- Zr2PtGa3 (P63/mmc), neutral Pt vacancy, 36-atom cell, from the pure elements: PET-OMat-S (machine-learned potential) defect formation enthalpy ΔHf 2.89 eV
- HfZr2N4 (Cmcm): HSE cell volume per atom 12.0 Å³/atom
- La3AgGeS7 (P63): r²SCAN energy separation ΔE to the next valence band 0.00 eV
- CaYMgAg (P4mm): r²SCAN shortest Y–Ag bond length 3.09 Å, shortest Ca–Ag bond length 3.26 Å, shortest Y–Mg bond length 3.31 Å
- BaNi5Ge3 (Cmcm): r²SCAN density 7.72 g/cm³, formation energy with respect to competing phases 2 meV atom⁻¹, cohesion energy 4.49 eV per atom, density of states at the Fermi energy 0.50 per eV per atom
- Sr2WN3 (P-1), at 600 kelvin: r²SCAN κ_lat (a axis) 1.5 W m⁻¹ K⁻¹, b-axis lattice thermal conductivity 1.8 W m⁻¹ K⁻¹, lattice part of the thermal conductivity along c 1.9 W m⁻¹ K⁻¹
- La6CTe5 (C2/m): r2SCAN+rVV10 real part of the dielectric function at 633 nm 4.9, absorptive part ε2 of the complex permittivity for 633 nm light 3.7
- Sr2SnSe3 (Immm), electrons: HSE06 + spin-orbit coupling thermopower S with 1e+18 carriers/cm³ at 900 K -638 uV/K, thermopower S with 1e+19 carriers/cm³ at 900 K -440 uV/K, thermopower S with 1e+20 carriers/cm³ at 900 K -247 uV/K, thermopower S with 1e+21 carriers/cm³ at 900 K -76 uV/K
- ordered Sn0.75Ge0.25Se (Pm): DD-r2SCANH calculated minimum direct band gap 1.450 eV
- (131) Ba3Zn2Ga surface (C2/c): GGA-PBEsol surface formation energy 0.53 J/m²
- (01-12) Mg3V2O8 surface (R-3m): r²SCAN surface formation energy 1.23 J/m²
- CsK4AuAs2 (P63/mmc): r2SCAN+rVV10 shortest Au–As bond length 2.50 Å, shortest K–As bond length 3.23 Å, shortest Cs–Au bond length 3.35 Å
- Fe2Ti2O7 (C2/m): r2SCAN+U enthalpy of formation -2.48 eV per atom
- alpha-VIr (Cmmm): PET-OMAD-S (machine-learned potential) (remark: without LO-TO splitting) top zone-centre optical mode 329 cm-1
- ScZr2Zn (Immm): r²SCAN magnitude of CQ(Zr) 34.9 MHz, highest Zr NQR frequency 10.1 MHz, Zn-site Vzz -1.08 ×10²¹ V/m², EFG asymmetry parameter η at the Zn site 0.92, magnitude of CQ(Zn) 3.19 MHz, highest Zn NQR frequency 0.854 MHz
- Mg3Ag5 (Cmmm): r²SCAN absorption cross section per unit volume of a small sphere in water from 400 to 700 nm 19 μm²/μm³, absorption cross section per unit volume of a small sphere in water from 700 to 1350 nm 1.1 μm²/μm³
- La2Pt2Ag (P4/mbm): r²SCAN plasma frequency ωp 3.20 eV, root-mean-square Fermi velocity 3.61 ×10⁵ m/s, ρλ 19.6 ×10⁻¹⁶ Ω m², ωp,min 3.05 eV, largest principal plasma frequency 3.48 eV, ρλ product along the best axis 15.5 ×10⁻¹⁶ Ω m²
- Li4AuCl3 (Pm-3m): PET-MAD-S 1.6 (machine-learned potential) enthalpy of formation -1.54 eV per atom
- Cs2NaTi3F12 (R-3m): r2SCAN+U ΔE_hull 0.0 meV atom⁻¹, density 3.59 g/cm³
- C16H11ClOSe (P-1): r2SCAN+rVV10 stiffness coefficient c44 7.9 GPa, stiffness coefficient c55 4.6 GPa, stiffness coefficient c66 6.5 GPa, stiffness coefficient c14 2.2 GPa, stiffness coefficient c15 -1.1 GPa, stiffness coefficient c16 -2.3 GPa
- CaLaIr4 (F-43m): r²SCAN Ca-site Vzz 0.00 ×10²¹ V/m², La-site Vzz 0.00 ×10²¹ V/m²
- FeTaSe3 (P21/m): r2SCAN+rVV10 average Bader charge of Fe 0.57 e, average Bader charge of Ta 1.71 e, average Bader charge of Se -0.76 e
- Sn2Sb2Te5 (P-3m1): HSE calculated energy gap 0.26 eV
- Co5Al4Ge (P4/mmm): r²SCAN shortest Co–Ge bond length 2.43 Å, shortest Co–Al bond length 2.44 Å